DFT results

r²SCAN+rVV10 with HSE06 band edges predicts that Cd-site In in MgCd3S4 (P-43m, #215) has a (0/+) level relative to the valence band maximum of 2.65 eV and a (0/+) level's depth below the conduction band minimum of 0.04 eV.
r2SCAN gives AgNpO4 (P21/c, #14) an Ag-site Vzz of 8.76 ×10²¹ V/m² and a (Vxx − Vyy)/Vzz at the Ag site of 0.25.